First-principles data

rhombohedral perovskite AlBiO3
functional: HSE06 hybrid DFT
net magnetic moment: 0.00 μB/atom